First-principles data

Be2(HSO4)2(SO4) (C2) / DFT-PBE / unit cell volume: 522.5 Å³ / number of formula units Z: 2
Cr5Te8 (P-3m1) / DFT-r2SCAN / unit cell volume: 337.6 Å³ / number of formula units Z: 1 / volume per atom: 25.97 Å³
ThRu2Ge2 (I4/mmm) / DFT-r2SCAN / unit cell volume (Z = 2): 182.3 Å³ / volume per atom: 18.23 Å³
Lu2ZnTiO6 (R-3) / DFT-PBEsol / unit cell volume (hexagonal axes): 345.3 Å³ / number of atoms in the cell: 30